Simulation summary

Formula	Symmetry	Method	Result
orthorhombic Th2Zr4H13	No. 44	DFT (r2SCAN)	conventional cell volume 384.2 Å³; number of formula units Z 2
monoclinic LiNiO2	No. 12	r2SCAN+U+rVV10	conventional cell volume (8 atoms) 66.16 Å³
monoclinic In3GaAs3Sb	No. 6	PET-MAD-S 1.6 (machine-learned potential)	conventional cell volume 228.5 Å³; number of atoms in the cell 8
monoclinic YAl3P4	No. 8	MACE-MPA-0 (machine-learned potential)	conventional cell volume (16 atoms) 366.8 Å³; volume per atom 22.92 Å³
rhombohedral ZnCd3S2Se2	No. 160	DFT (r2SCAN)	conventional cell volume (hexagonal axes, 24 atoms) 493.3 Å³; volume per atom 20.56 Å³
rhombohedral Zr2InN	No. 166	r2SCAN-L	conventional cell volume (hexagonal axes, 12 atoms) 210.9 Å³; volume per atom 17.57 Å³
hexagonal Ti3IrRhIn3	No. 174	vdW-DF-cx	conventional cell volume 139.5 Å³; number of atoms in the cell 8; volume per atom 17.44 Å³
orthorhombic Rb2CuVTe4	No. 70	r2SCAN+rVV10	conventional cell volume 2215 Å³; number of formula units Z 8; volume per atom 34.61 Å³